Computed values

W2NiAl3 [R-3m]
functional: HSE06 hybrid DFT
cell volume (hexagonal axes): 244.1 Å³
number of formula units Z: 3

Ca<sub>4</sub>MgIn<sub>3</sub> [R-3m, rhombohedral]
functional: r2SCAN meta-GGA
conventional cell volume (hexagonal axes): 689.2 Å³
number of atoms in the cell: 24

SbNbC2 [P63mc]
functional: DFT-LDA
remark: doubtful: it relaxed to a cell whose proportions differ from the given one's by over 8%
unit cell volume (8 atoms): 138.9 Å³

Nb<sub>2</sub>V<sub>2</sub>CN<sub>3</sub> [Pm, monoclinic]
functional: PET-MAD-S 1.6 (machine-learned potential)
conventional cell volume: 79.25 Å³
number of formula units Z: 1

SrPtAu<sub>2</sub>In [Imm2, orthorhombic]
functional: r2SCAN meta-GGA
conventional cell volume: 227.6 Å³
number of atoms in the cell: 10

MgPb<sub>3</sub>S<sub>2</sub>Se<sub>2</sub> [R-3m, rhombohedral]
functional: r2SCAN meta-GGA
cell volume V (hexagonal axes, 24 atoms): 617.0 Å³

Ti3Al2 [R-3m]
functional: DFT-LDA
remark: doubtful
unit cell volume (hexagonal axes, Z = 3): 234.7 Å³
volume per atom: 15.65 Å³

Si<sub>3</sub>C<sub>2</sub> [Imm2, orthorhombic]
functional: GFN1-xTB (tight binding)
unit cell volume (Z = 4): 269.2 Å³

C16H15N [P21]
functional: r2SCAN+rVV10
conventional cell volume: 579.2 Å³
number of atoms in the cell: 64

MgZn<sub>2</sub>Ga<sub>8</sub> [C2/m, monoclinic]
functional: r2SCAN meta-GGA
cell volume: 381.0 Å³
number of atoms in the cell: 22

W<sub>4</sub>Ir<sub>2</sub>PtAg [Pmm2, orthorhombic]
functional: DFT (PBEsol)
unit cell volume (Z = 1): 120.2 Å³

Ce<sub>2</sub>Rh<sub>2</sub>Tl [P4/mbm, tetragonal]
functional: r2SCAN meta-GGA
conventional cell volume (10 atoms): 217.6 Å³

CeNi<sub>2</sub>Cu<sub>2</sub>Al [Cmmm, orthorhombic]
functional: r2SCAN meta-GGA
conventional cell volume (Z = 2): 178.4 Å³

ilmenite-type MgGeO3 [R-3]
functional: CHGNet 0.3.0+D3(BJ) (machine-learned potential)
conventional cell volume (hexagonal axes): 296.4 Å³
number of formula units Z: 6
volume per atom: 9.881 Å³

Te2O3F2 [P-1]
functional: PET-OMAD-S+D3(BJ) (machine-learned potential)
cell volume: 187.2 Å³
number of atoms in the cell: 14

Au<sub>7</sub>Pb [Fm-3m, cubic]
functional: HSE06 hybrid DFT
unit cell volume: 600.1 Å³
number of formula units Z: 4

AcLaTl<sub>2</sub>Te<sub>3</sub>Se [C2/m, monoclinic]
functional: DFT (PBEsol)
unit cell volume: 1154 Å³
number of atoms in the cell: 32

3R-WS<sub>2</sub>
functional: GFN1-xTB (tight binding)
conventional cell volume (hexagonal axes, Z = 3): 152.5 Å³

B<sub>3</sub>N<sub>2</sub> [I-43d, cubic]
functional: HSE06 hybrid DFT
unit cell volume (40 atoms): 347.2 Å³

Zn6S2TeSe3 [P1]
functional: DFT (PBEsol)
unit cell volume: 264.5 Å³
number of formula units Z: 1

Mo<sub>4</sub>Ag [I4/m, tetragonal]
functional: r2SCAN meta-GGA
cell volume: 159.7 Å³
number of formula units Z: 2

LiTi<sub>4</sub>MoAl<sub>4</sub> [P4/m, tetragonal]
functional: r2SCAN meta-GGA
unit cell volume: 158.7 Å³
number of formula units Z: 1

BaTe<sub>2</sub> [I4/mcm, tetragonal]
functional: r2SCAN meta-GGA
conventional cell volume (Z = 4): 474.5 Å³

Rb<sub>8</sub>Ru<sub>3</sub>O<sub>8</sub> [C2/m, monoclinic]
functional: r2SCAN+rVV10
volume of the conventional unit cell: 893.4 Å³
number of formula units Z: 2
volume per atom: 23.51 Å³

RbAuPuTe3 [Cmcm]
functional: r2SCAN+rVV10
unit cell volume (Z = 4): 794.9 Å³
volume per atom: 33.12 Å³

CdO [P42/mnm]
functional: DFT (PBEsol)
unit cell volume: 136.3 Å³
number of atoms in the cell: 8

Pd<sub>2</sub>Ni<sub>6</sub>Ge<sub>7</sub>Si [Pm, monoclinic]
functional: SevenNet-0 (machine-learned potential)
cell volume: 226.8 Å³
number of atoms in the cell: 16
volume per atom: 14.18 Å³

RbTl2MoBr6 [P21/c]
functional: r2SCAN+U+rVV10
cell volume: 669.0 Å³
number of formula units Z: 2

NbMo<sub>3</sub> [P4/mmm, tetragonal]
functional: optB88-vdW
cell volume: 65.85 Å³
number of formula units Z: 1
volume per atom: 16.46 Å³

NbAlF<sub>5</sub> [C2/m, monoclinic]
functional: r2SCAN meta-GGA
volume of the conventional unit cell: 181.6 Å³
number of formula units Z: 2

Ba6SnO2 [C2/m]
functional: r2SCAN+rVV10
unit-cell volume (18 atoms): 737.1 Å³

RuGa<sub>2</sub> [Fddd, orthorhombic]
functional: revPBE+D3
volume of the conventional unit cell (24 atoms): 330.7 Å³
volume per atom: 13.78 Å³